DFT results

F6MgMnNi (P42nm), temperature: 300, mass of: Mg, mass: 57.0
functional: Boltzmann equation in r2SCAN+U, with Mg's mass set to 57
remark: without scattering by spins
κ_ph along b (300 K, Peierls–Boltzmann equation, r²SCAN+U, mass substitution on one element): 7.84 W m⁻¹ K⁻¹
phonon thermal conductivity in the c direction at 300 K from the BTE with r2SCAN+U force constants and an artificial mass for one element: 10.88 W m⁻¹ K⁻¹

CuNpSe3Tl (Cmcm)
functional: r2SCAN+rVV10
number of 5f electrons per neptunium atom in filled states: 4.0
centroid of the occupied Np 5f PDOS (E_VBM = 0): -0.85 eV
number of 4p electrons per selenium atom in filled states: 4.5
centroid of the occupied Se 4p PDOS (E_VBM = 0): -2.47 eV

CaF4Ge (Amm2)
functional: r2SCAN shifted to the HSE06 gap
refractive index at 589 nm for light polarized along a: 1.68
b-axis refractive index at 589 nm: 1.68
n (E ∥ c, λ = 589 nm): 1.65

InNi2Zr (Pmma)
functional: r2SCAN
plasma frequency ω_p: 3.65 eV
r.m.s. Fermi speed: 4.14 ×10⁵ m/s
product of resistivity and mean free path: 16.3 ×10⁻¹⁶ Ω m²
minimum plasma frequency: 2.45 eV
maximum plasma frequency: 4.81 eV
resistivity × MFP along the best axis: 9.26 ×10⁻¹⁶ Ω m²